TiCoGe (space group P-62m, #189) | GGA-PBEsol | unit cell volume (9 atoms): 119.8 Å³ | volume per atom: 13.31 Å³
AuGaI2Br2 (space group P1) | r2SCAN+rVV10 | unit cell volume: 211.9 Å³ | number of formula units Z: 1
PdPtSi (space group I-4m2, #119) | r2SCAN+rVV10 | unit cell volume: 91.26 Å³ | number of atoms in the cell: 6
Rh8Zn (space group I4/mmm) | r²SCAN | unit cell volume (Z = 2): 248.4 Å³
Zr6RhPt (space group I4/mmm, #139) | r²SCAN | unit cell volume (Z = 2): 327.4 Å³ | volume per atom: 20.46 Å³
C12H8N2Se4 (space group P-1, #2) | r2SCAN+D3(BJ)-ATM | unit cell volume (Z = 1): 324.8 Å³ | volume per atom: 12.49 Å³
Rb2KCu3P2 (space group R-3m, #166) | HSE | unit cell volume (hexagonal axes): 618.7 Å³ | number of formula units Z: 3 | volume per atom: 25.78 Å³
Hf3Fe2Si3 (space group Cmcm, #63) | LDA | unit cell volume: 464.0 Å³ | number of atoms in the cell: 32
La2CuNiO4 (space group I4/mmm, #139) | GGA-PBE | unit cell volume: 215.0 Å³ | number of atoms in the cell: 16 | volume per atom: 13.44 Å³
silicon monoselenide (space group P63mc, #186) | rev-vdW-DF2 | unit cell volume (4 atoms): 105.9 Å³
Ba2TiGeO6 (space group P4/mmm, #123) | vdW-DF-C09 | unit cell volume (10 atoms): 124.2 Å³
triclinic zinc molybdate | r²SCAN | unit cell volume: 517.3 Å³ | number of atoms in the cell: 36
BaSrO2 (space group P-6m2, #187) | GGA-PBEsol | unit cell volume (4 atoms): 72.87 Å³
brownmillerite-type Sr2MnGaO5 | r²SCAN | unit cell volume: 478.4 Å³ | number of atoms in the cell: 36 | volume per atom: 13.29 Å³
Heusler MnCo2Ti (space group Fm-3m, #225) | GGA-PBEsol | unit cell volume: 190.4 Å³ | number of formula units Z: 4 | volume per atom: 11.90 Å³
B4 magnesia | mBEEF | unit cell volume: 46.98 Å³ | number of formula units Z: 2 | volume per atom: 11.75 Å³
Rb2NiP2 (space group Cmcm, #63) | GGA-PBE | unit cell volume: 555.8 Å³ | number of formula units Z: 4 | volume per atom: 27.79 Å³
tungsten mononitride (space group P63mc, #186) | TPSS | unit cell volume (4 atoms): 46.97 Å³
Li4Fe3MoO8 (space group R3m, #160) | HSE | unit cell volume (hexagonal axes, Z = 3): 435.4 Å³
(NH4)2NaInF6 (space group Fm-3m, #225) | r2SCAN+rVV10 | unit cell volume: 616.3 Å³ | number of formula units Z: 4
BaSrZnO2Br2 (space group Cm, #8) | r²SCAN | unit cell volume (Z = 2): 329.9 Å³ | volume per atom: 23.56 Å³
SiSSe (space group P3m1, #156) | r2SCAN+rVV10 | unit cell volume (Z = 1): 59.84 Å³
CoGaB2O6 (space group C2/c, #15) | r2SCAN+U | unit cell volume (Z = 4): 309.2 Å³ | volume per atom: 7.730 Å³
Sn3Ge (space group P-4m2, #115) | HSE | unit cell volume: 127.8 Å³ | number of atoms in the cell: 4